r2SCAN gives Mg8Ir2Pd in Immm, No. 71 a plasma frequency of 4.97 eV, a rms Fermi velocity of 6.62 ×10⁵ m/s, a resistivity times mean free path of 13.9 ×10⁻¹⁶ Ω m², a lowest plasma frequency of 4.14 eV, a highest plasma frequency of 5.49 eV and a resistivity times mean free path along best axis of 11.7 ×10⁻¹⁶ Ω m².
r2SCAN predicts that BaRuGaP in P4/nmm, No. 129 has a plasma frequency of 4.61 eV, a rms Fermi velocity of 7.72 ×10⁵ m/s, a resistivity times mean free path of 20.6 ×10⁻¹⁶ Ω m², a lowest plasma frequency of 1.02 eV, a highest plasma frequency of 5.60 eV and a resistivity times mean free path along best axis of 14.1 ×10⁻¹⁶ Ω m².
r2SCAN predicts that Pt4Au in Immm, No. 71 has a plasma frequency of 5.47 eV, a rms Fermi velocity of 3.46 ×10⁵ m/s, a resistivity times mean free path of 7.02 ×10⁻¹⁶ Ω m², a lowest plasma frequency of 4.19 eV, a highest plasma frequency of 6.45 eV and a resistivity times mean free path along best axis of 5.23 ×10⁻¹⁶ Ω m².
r2SCAN predicts that Sc3GaAl3 in Imm2, No. 44 has a plasma frequency of 3.77 eV, a rms Fermi velocity of 4.57 ×10⁵ m/s, a resistivity times mean free path of 17.1 ×10⁻¹⁶ Ω m², a lowest plasma frequency of 2.66 eV, a highest plasma frequency of 5.05 eV and a resistivity times mean free path along best axis of 10.3 ×10⁻¹⁶ Ω m².
r2SCAN predicts that K2Mg5Sn3 in I4/mmm, No. 139 has a plasma frequency of 1.43 eV, a rms Fermi velocity of 2.60 ×10⁵ m/s, a resistivity times mean free path of 69.6 ×10⁻¹⁶ Ω m², a lowest plasma frequency of 0.42 eV, a highest plasma frequency of 1.72 eV and a resistivity times mean free path along best axis of 48.3 ×10⁻¹⁶ Ω m².
r2SCAN+U gives CaNiTi(PO4)3 in R3c a plasma frequency of 0.97 eV, a rms Fermi velocity of 2.53 ×10⁵ m/s, a resistivity times mean free path of 142 ×10⁻¹⁶ Ω m², a lowest plasma frequency of 0.89 eV, a highest plasma frequency of 1.11 eV and a resistivity times mean free path along best axis of 116 ×10⁻¹⁶ Ω m².
r2SCAN gives Zr5S8 in C2/m, No. 12 a plasma frequency of 2.56 eV, a rms Fermi velocity of 3.98 ×10⁵ m/s, a resistivity times mean free path of 30.9 ×10⁻¹⁶ Ω m², a lowest plasma frequency of 1.19 eV, a highest plasma frequency of 3.14 eV and a resistivity times mean free path along best axis of 20.8 ×10⁻¹⁶ Ω m².
r2SCAN predicts that Y2Ni4ZnP3 in P-4m2 has a plasma frequency of 4.22 eV, a rms Fermi velocity of 4.84 ×10⁵ m/s, a resistivity times mean free path of 13.7 ×10⁻¹⁶ Ω m², a lowest plasma frequency of 3.65 eV, a highest plasma frequency of 4.48 eV and a resistivity times mean free path along best axis of 11.9 ×10⁻¹⁶ Ω m².
r2SCAN predicts that Ca2TiIr3 in P63/mmc, No. 194 has a plasma frequency of 3.84 eV, a rms Fermi velocity of 3.58 ×10⁵ m/s, a resistivity times mean free path of 13.6 ×10⁻¹⁶ Ω m², a lowest plasma frequency of 3.59 eV, a highest plasma frequency of 4.30 eV and a resistivity times mean free path along best axis of 11.7 ×10⁻¹⁶ Ω m².
r2SCAN gives Ti4InAlN2 in P-6m2 a plasma frequency of 3.46 eV, a rms Fermi velocity of 3.52 ×10⁵ m/s, a resistivity times mean free path of 16.3 ×10⁻¹⁶ Ω m², a lowest plasma frequency of 2.78 eV, a highest plasma frequency of 3.75 eV and a resistivity times mean free path along best axis of 15.0 ×10⁻¹⁶ Ω m².
r2SCAN gives La2Y3Ru2 in C2/m a plasma frequency of 2.33 eV, a rms Fermi velocity of 2.82 ×10⁵ m/s, a resistivity times mean free path of 27.5 ×10⁻¹⁶ Ω m², a lowest plasma frequency of 1.79 eV, a highest plasma frequency of 2.69 eV and a resistivity times mean free path along best axis of 21.4 ×10⁻¹⁶ Ω m².
r2SCAN+rVV10 gives Y6MnAs2 in P-62m, No. 189 a plasma frequency of 1.72 eV, a rms Fermi velocity of 3.07 ×10⁵ m/s, a resistivity times mean free path of 52.3 ×10⁻¹⁶ Ω m², a lowest plasma frequency of 1.36 eV, a highest plasma frequency of 2.28 eV and a resistivity times mean free path along best axis of 29.7 ×10⁻¹⁶ Ω m².
r2SCAN predicts that CrCo5 in Amm2, No. 38 has a plasma frequency of 4.68 eV, a rms Fermi velocity of 3.26 ×10⁵ m/s, a resistivity times mean free path of 7.77 ×10⁻¹⁶ Ω m², a lowest plasma frequency of 3.42 eV, a highest plasma frequency of 5.31 eV and a resistivity times mean free path along best axis of 6.17 ×10⁻¹⁶ Ω m².
r2SCAN predicts that Sc4IrAg3 in P4/mmm, No. 123 has a plasma frequency of 5.04 eV, a rms Fermi velocity of 5.07 ×10⁵ m/s, a resistivity times mean free path of 10.4 ×10⁻¹⁶ Ω m², a lowest plasma frequency of 4.98 eV, a highest plasma frequency of 5.08 eV and a resistivity times mean free path along best axis of 10.1 ×10⁻¹⁶ Ω m².
r2SCAN gives YCo12B6 in R-3m, No. 166 a plasma frequency of 2.76 eV, a rms Fermi velocity of 2.19 ×10⁵ m/s, a resistivity times mean free path of 16.9 ×10⁻¹⁶ Ω m², a lowest plasma frequency of 2.44 eV, a highest plasma frequency of 2.91 eV and a resistivity times mean free path along best axis of 16.7 ×10⁻¹⁶ Ω m².
r2SCAN gives V2Ni21B6 in Fm-3m, No. 225 a plasma frequency of 2.32 eV, a rms Fermi velocity of 1.63 ×10⁵ m/s, a resistivity times mean free path of 16.3 ×10⁻¹⁶ Ω m² and a spin polarisation of current of 7 %.
r2SCAN gives Y2Ru5InSi2 in P4/mbm, No. 127 a plasma frequency of 3.16 eV, a rms Fermi velocity of 3.55 ×10⁵ m/s, a resistivity times mean free path of 20.0 ×10⁻¹⁶ Ω m², a lowest plasma frequency of 2.19 eV, a highest plasma frequency of 4.52 eV and a resistivity times mean free path along best axis of 10.8 ×10⁻¹⁶ Ω m².